compound & symmetry & theory & conventional cell volume [Å³] & number of formula units Z \\
\hline
Cr$_{2}$F$_{5}$ & C2/c, #15 & r2SCAN+U & 357.6 & 4 \\